DFT results

Calculations on Ti4ZrSe10 in P-3m1 with rev-vdW-DF2 yield a volume of the conventional unit cell of 331.1 Å³ and a number of atoms in the cell of 15. With r2SCAN, we obtain for La2Mn2O5 in Pbam, orthorhombic a unit cell volume (Z = 2) of 231.4 Å³. Calculations on L11 CuNi in R-3m, rhombohedral with r2SCAN+rVV10 yield a unit cell volume (hexagonal axes) of 64.53 Å³ and a number of formula units Z of 3. Calculations on SnP in R-3m with r2SCAN yield a cell volume V (hexagonal axes, 24 atoms) of 557.8 Å³. Calculations on TiCoCu2 in P4mm with PBEsol yield a conventional cell volume (4 atoms) of 48.42 Å³. Calculations on zinc-blende aluminum arsenide in F-43m, cubic with r2SCAN yield a cell volume of 183.1 Å³ and a number of formula units Z of 4. With PBEsol, we obtain for Ta7Co6 in R-3m a volume of the conventional unit cell (hexagonal axes) of 540.2 Å³, a number of atoms in the cell of 39 and a volume per atom of 13.85 Å³. With N12, we obtain for K2CaMgAs2 in P-4m2 a unit-cell volume of 174.1 Å³, a number of atoms in the cell of 6 and a volume per atom of 29.01 Å³. Calculations on HgThSe4 in C2/m, monoclinic with r2SCAN+rVV10 yield a conventional cell volume of 682.3 Å³, a number of atoms in the cell of 24 and a volume per atom of 28.43 Å³. Calculations on Ni2AuAgPb4 in P2/m, monoclinic with MACE-MPA-0 (machine-learned potential) yield a unit cell volume of 182.1 Å³ and a number of formula units Z of 1. Calculations on CsCl-type AuY with MACE-MPA-0 (machine-learned potential) yield a cell volume V (2 atoms) of 47.00 Å³. With PBE, we obtain for B1 yttrium bismuthide a cell volume V (Z = 4) of 253.8 Å³. With r2SCAN, we obtain for CaAu3Sb2 in Immm, orthorhombic a unit cell volume of 552.2 Å³ and a number of formula units Z of 4. Calculations on AlGaSb2O8 in P2, monoclinic with PBEsol yield a volume of the unit cell of 124.3 Å³ and a number of formula units Z of 1. Calculations on Zn2LaCu in F-43m, cubic with MACE-MPA-0 (machine-learned potential) yield a volume of the conventional unit cell (16 atoms) of 322.2 Å³ and a volume per atom of 20.14 Å³. Calculations on beta-tin Si in I41/amd with GFN1-xTB (tight binding) yield a unit cell volume of 67.29 Å³ and a number of atoms in the cell of 4.